According to HSE06+D3, rhombohedral Sb2Te3 in R-3m has a cell volume (hexagonal axes) of 481.6 Å³ and a number of formula units Z of 3. According to MACE-MPA-0 (machine-learned potential), orthorhombic O5SnZn4 in Immm, #71 has a cell volume V of 228.7 Å³, a number of atoms in the cell of 20 and a volume per atom of 11.44 Å³. At the r²SCAN level, HgCN2 in R-3m shows a volume of the unit cell (hexagonal axes) of 169.2 Å³ and a number of atoms in the cell of 12. At the HSE06 level, triclinic B2BiKO6 in P-1, #2 shows a cell volume of 135.1 Å³ and a number of atoms in the cell of 10. At the SCAN+rVV10 level, rhombohedral InPd5 in R32, #155 shows a unit cell volume (hexagonal axes, 18 atoms) of 276.6 Å³ and a volume per atom of 15.37 Å³. According to LDA, hexagonal AgCu2Sn in P-6m2, #187 has a unit cell volume (Z = 1) of 62.55 Å³ and a volume per atom of 15.64 Å³. According to PET-OMat-S (machine-learned potential), rhombohedral BaCuLa2 in R-3m, #166 (remark: doubtful: it relaxed to a cell whose proportions differ from the given one's by over 8%) has a volume of the conventional unit cell (hexagonal axes) of 466.8 Å³ and a number of atoms in the cell of 12. According to GGA-PBE, HfTiO4 in P-3m1 has a volume of the unit cell of 328.8 Å³, a number of atoms in the cell of 12 and a volume per atom of 27.40 Å³. According to LDA, trigonal B2GaSb3 in P3m1, #156 has a volume of the conventional unit cell (6 atoms) of 123.6 Å³ and a volume per atom of 20.60 Å³. According to GGA-PBE, monoclinic AlEuP2Zn in P21/m, #11 has a unit-cell volume (10 atoms) of 198.5 Å³. At the rev-vdW-DF2 level, monoclinic AsSe4Ti in P2/m, #10 shows a cell volume (6 atoms) of 136.5 Å³. According to GGA-PBEsol, CuAl2-type NiTa2 in I4/mcm, #140 has a cell volume V of 182.6 Å³ and a number of atoms in the cell of 12. At the r²SCAN+rVV10 level, orthorhombic Ge2S3 in Pnma, #62 shows a cell volume V (20 atoms) of 414.0 Å³ and a volume per atom of 20.70 Å³. At the r²SCAN level, tetragonal BrGeY in P4/nmm, #129 shows a volume of the conventional unit cell (Z = 2) of 147.3 Å³. According to r²SCAN, monoclinic MnNbPdSe4 in Cm, #8 has a cell volume of 293.4 Å³ and a number of formula units Z of 2. At the vdW-DF3-opt1 level, ZrPtAl in P-62m shows a conventional cell volume of 157.9 Å³ and a number of atoms in the cell of 9.